Simulation summary

orthorhombic C2 Ir1 Ti4 (Cmcm, orthorhombic)
functional: DFT-r2SCAN
Drude plasma frequency: 2.44 eV
root mean square (RMS) electron velocity on the Fermi surface: 2.95 ×10⁵ m/s
interconnect figure of merit ρλ: 26.9 ×10⁻¹⁶ Ω m²
minimum plasma energy ħω_p: 1.76 eV
max. plasma freq.: 3.28 eV
electrical resistivity times electron mean free path (ρ·λ) for transport along the best axis: 16.9 ×10⁻¹⁶ Ω m²

tetragonal Ni3 Si4 Y2 Zn1 (P-4m2, tetragonal)
functional: DFT-r2SCAN
Drude plasma frequency: 4.82 eV
root mean square (RMS) electron velocity on the Fermi surface: 6.59 ×10⁵ m/s
interconnect figure of merit ρλ: 14.3 ×10⁻¹⁶ Ω m²
minimum plasma energy ħω_p: 3.21 eV
max. plasma freq.: 5.46 eV
electrical resistivity times electron mean free path (ρ·λ) for transport along the best axis: 11.2 ×10⁻¹⁶ Ω m²

LaAuAs (P63/mmc)
functional: DFT-r2SCAN
Drude plasma frequency: 1.07 eV
root mean square (RMS) electron velocity on the Fermi surface: 3.65 ×10⁵ m/s
interconnect figure of merit ρλ: 167 ×10⁻¹⁶ Ω m²
minimum plasma energy ħω_p: 0.72 eV
max. plasma freq.: 1.21 eV
electrical resistivity times electron mean free path (ρ·λ) for transport along the best axis: 138 ×10⁻¹⁶ Ω m²

tetragonal Au1 C1 Fe1 Sc2 (P4/mmm, tetragonal)
functional: DFT-r2SCAN
Drude plasma frequency: 3.20 eV
root mean square (RMS) electron velocity on the Fermi surface: 4.67 ×10⁵ m/s
interconnect figure of merit ρλ: 24.2 ×10⁻¹⁶ Ω m²
minimum plasma energy ħω_p: 2.85 eV
max. plasma freq.: 3.79 eV
electrical resistivity times electron mean free path (ρ·λ) for transport along the best axis: 18.6 ×10⁻¹⁶ Ω m²

orthorhombic As1 La3 S2 (Immm, orthorhombic)
functional: r2SCAN+rVV10
Drude plasma frequency: 4.71 eV
root mean square (RMS) electron velocity on the Fermi surface: 7.19 ×10⁵ m/s
interconnect figure of merit ρλ: 16.3 ×10⁻¹⁶ Ω m²
minimum plasma energy ħω_p: 4.53 eV
max. plasma freq.: 4.93 eV
electrical resistivity times electron mean free path (ρ·λ) for transport along the best axis: 15.3 ×10⁻¹⁶ Ω m²

orthorhombic Ga1 Hf1 Ti2 (Cmcm, orthorhombic)
functional: DFT-r2SCAN
Drude plasma frequency: 2.97 eV
root mean square (RMS) electron velocity on the Fermi surface: 2.64 ×10⁵ m/s
interconnect figure of merit ρλ: 16.1 ×10⁻¹⁶ Ω m²
minimum plasma energy ħω_p: 2.04 eV
max. plasma freq.: 3.65 eV
electrical resistivity times electron mean free path (ρ·λ) for transport along the best axis: 10.8 ×10⁻¹⁶ Ω m²

monoclinic Ag1 Al1 Sr1 (P2₁/c, monoclinic)
functional: DFT-r2SCAN
Drude plasma frequency: 2.91 eV
root mean square (RMS) electron velocity on the Fermi surface: 4.39 ×10⁵ m/s
interconnect figure of merit ρλ: 28.8 ×10⁻¹⁶ Ω m²
minimum plasma energy ħω_p: 2.41 eV
max. plasma freq.: 3.34 eV
electrical resistivity times electron mean free path (ρ·λ) for transport along the best axis: 23.9 ×10⁻¹⁶ Ω m²

hexagonal Ni3 Sc1 (P6₃/mmc, hexagonal)
functional: DFT-r2SCAN
Drude plasma frequency: 3.64 eV
root mean square (RMS) electron velocity on the Fermi surface: 2.90 ×10⁵ m/s
interconnect figure of merit ρλ: 13.2 ×10⁻¹⁶ Ω m²
minimum plasma energy ħω_p: 2.93 eV
max. plasma freq.: 4.76 eV
electrical resistivity times electron mean free path (ρ·λ) for transport along the best axis: 6.90 ×10⁻¹⁶ Ω m²

V8Os (I4/mmm)
functional: DFT-r2SCAN
Drude plasma frequency: 5.71 eV
root mean square (RMS) electron velocity on the Fermi surface: 3.65 ×10⁵ m/s
interconnect figure of merit ρλ: 6.08 ×10⁻¹⁶ Ω m²
minimum plasma energy ħω_p: 5.02 eV
max. plasma freq.: 6.88 eV
electrical resistivity times electron mean free path (ρ·λ) for transport along the best axis: 4.00 ×10⁻¹⁶ Ω m²

tetragonal B2 Ru5 Ti1 W2 (P4/mbm, tetragonal)
functional: DFT-r2SCAN
Drude plasma frequency: 3.02 eV
root mean square (RMS) electron velocity on the Fermi surface: 3.67 ×10⁵ m/s
interconnect figure of merit ρλ: 23.4 ×10⁻¹⁶ Ω m²
minimum plasma energy ħω_p: 1.41 eV
max. plasma freq.: 4.84 eV
electrical resistivity times electron mean free path (ρ·λ) for transport along the best axis: 10.0 ×10⁻¹⁶ Ω m²

SrLa3Ge8 (P-4m2)
functional: DFT-r2SCAN
Drude plasma frequency: 3.38 eV
root mean square (RMS) electron velocity on the Fermi surface: 4.73 ×10⁵ m/s
interconnect figure of merit ρλ: 22.1 ×10⁻¹⁶ Ω m²
minimum plasma energy ħω_p: 3.17 eV
max. plasma freq.: 3.76 eV
electrical resistivity times electron mean free path (ρ·λ) for transport along the best axis: 19.4 ×10⁻¹⁶ Ω m²

hexagonal Ni12 P7 Y2 (P-6, hexagonal)
functional: DFT-r2SCAN
Drude plasma frequency: 1.92 eV
root mean square (RMS) electron velocity on the Fermi surface: 1.88 ×10⁵ m/s
interconnect figure of merit ρλ: 28.3 ×10⁻¹⁶ Ω m²
minimum plasma energy ħω_p: 1.22 eV
max. plasma freq.: 2.84 eV
electrical resistivity times electron mean free path (ρ·λ) for transport along the best axis: 14.0 ×10⁻¹⁶ Ω m²

tetragonal Be1 Ru2 V1 (P4/mmm, tetragonal)
functional: DFT-r2SCAN
Drude plasma frequency: 5.33 eV
root mean square (RMS) electron velocity on the Fermi surface: 5.14 ×10⁵ m/s
interconnect figure of merit ρλ: 10.1 ×10⁻¹⁶ Ω m²
minimum plasma energy ħω_p: 4.04 eV
max. plasma freq.: 5.87 eV
electrical resistivity times electron mean free path (ρ·λ) for transport along the best axis: 8.83 ×10⁻¹⁶ Ω m²

Ta3W2Mo (P4/mmm)
functional: DFT-r2SCAN
Drude plasma frequency: 7.35 eV
root mean square (RMS) electron velocity on the Fermi surface: 6.92 ×10⁵ m/s
interconnect figure of merit ρλ: 7.26 ×10⁻¹⁶ Ω m²
minimum plasma energy ħω_p: 6.48 eV
max. plasma freq.: 7.74 eV
electrical resistivity times electron mean free path (ρ·λ) for transport along the best axis: 6.45 ×10⁻¹⁶ Ω m²

monoclinic C2 Cu1 Eu1 O6 (C2/c, monoclinic)
functional: r2SCAN+U
Drude plasma frequency: 0.55 eV
root mean square (RMS) electron velocity on the Fermi surface: 0.43 ×10⁵ m/s
interconnect figure of merit ρλ: 77.1 ×10⁻¹⁶ Ω m²
minimum plasma energy ħω_p: 0.28 eV
max. plasma freq.: 0.81 eV
electrical resistivity times electron mean free path (ρ·λ) for transport along the best axis: 36.3 ×10⁻¹⁶ Ω m²

NbPd4Pt2 (P1)
functional: DFT-r2SCAN
Drude plasma frequency: 2.70 eV
root mean square (RMS) electron velocity on the Fermi surface: 2.66 ×10⁵ m/s
interconnect figure of merit ρλ: 19.6 ×10⁻¹⁶ Ω m²
minimum plasma energy ħω_p: 2.32 eV
max. plasma freq.: 3.02 eV
electrical resistivity times electron mean free path (ρ·λ) for transport along the best axis: 16.0 ×10⁻¹⁶ Ω m²

cubic In1 Mg3 Ni2 (Fd-3m, cubic)
functional: DFT-r2SCAN
Drude plasma frequency: 4.07 eV
root mean square (RMS) electron velocity on the Fermi surface: 5.22 ×10⁵ m/s
interconnect figure of merit ρλ: 16.5 ×10⁻¹⁶ Ω m²

cubic Cr1 Mn1 Ti1 W1 (F-43m, cubic)
functional: DFT-r2SCAN
Drude plasma frequency: 5.02 eV
root mean square (RMS) electron velocity on the Fermi surface: 4.74 ×10⁵ m/s
interconnect figure of merit ρλ: 10.4 ×10⁻¹⁶ Ω m²
current spin polarization: -68 %

rhombohedral Au2 Sc2 Zn15 (R-3m, rhombohedral)
functional: DFT-r2SCAN
Drude plasma frequency: 4.08 eV
root mean square (RMS) electron velocity on the Fermi surface: 5.10 ×10⁵ m/s
interconnect figure of merit ρλ: 16.6 ×10⁻¹⁶ Ω m²
minimum plasma energy ħω_p: 3.83 eV
max. plasma freq.: 4.54 eV
electrical resistivity times electron mean free path (ρ·λ) for transport along the best axis: 13.3 ×10⁻¹⁶ Ω m²

tetragonal As2 Ba1 Pd4 Sb1 (P4/mmm, tetragonal)
functional: DFT-r2SCAN
Drude plasma frequency: 4.46 eV
root mean square (RMS) electron velocity on the Fermi surface: 5.83 ×10⁵ m/s
interconnect figure of merit ρλ: 14.9 ×10⁻¹⁶ Ω m²
minimum plasma energy ħω_p: 3.73 eV
max. plasma freq.: 4.78 eV
electrical resistivity times electron mean free path (ρ·λ) for transport along the best axis: 12.8 ×10⁻¹⁶ Ω m²

type-II clathrate CsNa₂Si₁₇
functional: DFT-r2SCAN
Drude plasma frequency: 2.16 eV
root mean square (RMS) electron velocity on the Fermi surface: 3.55 ×10⁵ m/s
interconnect figure of merit ρλ: 40.1 ×10⁻¹⁶ Ω m²

orthorhombic Co4 La3 P4 (Immm, orthorhombic)
functional: DFT-r2SCAN
Drude plasma frequency: 2.40 eV
root mean square (RMS) electron velocity on the Fermi surface: 2.29 ×10⁵ m/s
interconnect figure of merit ρλ: 21.7 ×10⁻¹⁶ Ω m²
minimum plasma energy ħω_p: 2.22 eV
max. plasma freq.: 2.64 eV
electrical resistivity times electron mean free path (ρ·λ) for transport along the best axis: 19.4 ×10⁻¹⁶ Ω m²

monoclinic Ge2 Ir1 Sr2 (C2/m, monoclinic)
functional: DFT-r2SCAN
Drude plasma frequency: 2.77 eV
root mean square (RMS) electron velocity on the Fermi surface: 3.69 ×10⁵ m/s
interconnect figure of merit ρλ: 26.2 ×10⁻¹⁶ Ω m²
minimum plasma energy ħω_p: 1.66 eV
max. plasma freq.: 4.13 eV
electrical resistivity times electron mean free path (ρ·λ) for transport along the best axis: 12.7 ×10⁻¹⁶ Ω m²

ZrAl2 (P63/mmc)
functional: DFT-r2SCAN
Drude plasma frequency: 1.70 eV
root mean square (RMS) electron velocity on the Fermi surface: 2.81 ×10⁵ m/s
interconnect figure of merit ρλ: 54.7 ×10⁻¹⁶ Ω m²
minimum plasma energy ħω_p: 1.59 eV
max. plasma freq.: 1.90 eV
electrical resistivity times electron mean free path (ρ·λ) for transport along the best axis: 45.6 ×10⁻¹⁶ Ω m²

rhombohedral As1 Ge1 Sc2 (R-3m, rhombohedral)
functional: DFT-r2SCAN
Drude plasma frequency: 4.37 eV
root mean square (RMS) electron velocity on the Fermi surface: 5.96 ×10⁵ m/s
interconnect figure of merit ρλ: 16.3 ×10⁻¹⁶ Ω m²
minimum plasma energy ħω_p: 2.68 eV
max. plasma freq.: 5.00 eV
electrical resistivity times electron mean free path (ρ·λ) for transport along the best axis: 12.2 ×10⁻¹⁶ Ω m²

cubic Ag1 Ba1 Si1 (P2₁3, cubic)
functional: DFT-r2SCAN
Drude plasma frequency: 1.50 eV
root mean square (RMS) electron velocity on the Fermi surface: 2.57 ×10⁵ m/s
interconnect figure of merit ρλ: 60.4 ×10⁻¹⁶ Ω m²

orthorhombic Al1 Nb2 Zr1 (Cmcm, orthorhombic)
functional: DFT-r2SCAN
Drude plasma frequency: 4.48 eV
root mean square (RMS) electron velocity on the Fermi surface: 3.73 ×10⁵ m/s
interconnect figure of merit ρλ: 10.1 ×10⁻¹⁶ Ω m²
minimum plasma energy ħω_p: 3.01 eV
max. plasma freq.: 5.92 eV
electrical resistivity times electron mean free path (ρ·λ) for transport along the best axis: 5.88 ×10⁻¹⁶ Ω m²

hexagonal Al3 Au1 Mg3 Si2 (P-62m, hexagonal)
functional: DFT-r2SCAN
Drude plasma frequency: 3.64 eV
root mean square (RMS) electron velocity on the Fermi surface: 6.54 ×10⁵ m/s
interconnect figure of merit ρλ: 25.6 ×10⁻¹⁶ Ω m²
minimum plasma energy ħω_p: 3.51 eV
max. plasma freq.: 3.87 eV
electrical resistivity times electron mean free path (ρ·λ) for transport along the best axis: 23.9 ×10⁻¹⁶ Ω m²

monoclinic Co1 La4 Sb1 (P2₁/m, monoclinic)
functional: DFT-r2SCAN
Drude plasma frequency: 1.68 eV
root mean square (RMS) electron velocity on the Fermi surface: 2.28 ×10⁵ m/s
interconnect figure of merit ρλ: 41.8 ×10⁻¹⁶ Ω m²
minimum plasma energy ħω_p: 1.23 eV
max. plasma freq.: 2.02 eV
electrical resistivity times electron mean free path (ρ·λ) for transport along the best axis: 29.9 ×10⁻¹⁶ Ω m²

tetragonal Al4 Ga3 Pd1 Sr2 (P-4m2, tetragonal)
functional: DFT-r2SCAN
Drude plasma frequency: 4.47 eV
root mean square (RMS) electron velocity on the Fermi surface: 7.16 ×10⁵ m/s
interconnect figure of merit ρλ: 18.8 ×10⁻¹⁶ Ω m²
minimum plasma energy ħω_p: 2.72 eV
max. plasma freq.: 5.13 eV
electrical resistivity times electron mean free path (ρ·λ) for transport along the best axis: 14.5 ×10⁻¹⁶ Ω m²

Ag6ZnGa8 (R-3)
functional: DFT-r2SCAN
Drude plasma frequency: 4.70 eV
root mean square (RMS) electron velocity on the Fermi surface: 7.64 ×10⁵ m/s
interconnect figure of merit ρλ: 17.9 ×10⁻¹⁶ Ω m²
minimum plasma energy ħω_p: 4.54 eV
max. plasma freq.: 4.78 eV
electrical resistivity times electron mean free path (ρ·λ) for transport along the best axis: 17.6 ×10⁻¹⁶ Ω m²

orthorhombic Al1 Au1 Mo1 Ti1 (Pmmm, orthorhombic)
functional: DFT-r2SCAN
Drude plasma frequency: 3.89 eV
root mean square (RMS) electron velocity on the Fermi surface: 4.00 ×10⁵ m/s
interconnect figure of merit ρλ: 14.3 ×10⁻¹⁶ Ω m²
minimum plasma energy ħω_p: 3.06 eV
max. plasma freq.: 4.74 eV
electrical resistivity times electron mean free path (ρ·λ) for transport along the best axis: 10.6 ×10⁻¹⁶ Ω m²